A Sn_In center in InAl₂As₃ (Cc, monoclinic) was studied in r2SCAN+rVV10 with HSE06 band edges, where its transition level above valence band (+1/0) equals 1.72 eV, its transition level below conduction band (+1/0) equals 0.31 eV, its transition level above valence band (0/-1) equals 1.94 eV and its transition level below conduction band (0/-1) equals 0.09 eV.

Within r2SCAN with HSE06 band edges, a v_V center in Ag₂VO₂(AsO₄) (P1̄, triclinic) is found to have a transition level above valence band (-1/-3) of 2.00 eV, a transition level below conduction band (-1/-3) of 0.91 eV, a transition level above valence band (-3/-4) of 2.04 eV and a transition level below conduction band (-3/-4) of 0.87 eV.

P on In's site next to Se on P's site in zinc-blende InP (F-43m) was studied in DFT (r2SCAN) (remark: at or just beyond a band edge in HSE06), where its transition level above valence band (+3/+2) equals -0.30 eV.

Al on Ge's site in monoclinic Cu2GeS3 (Cc) was studied in hybrid DFT (HSE06), where its transition level above valence band (0/-1) equals 0.06 eV and its transition level below conduction band (0/-1) equals 1.14 eV.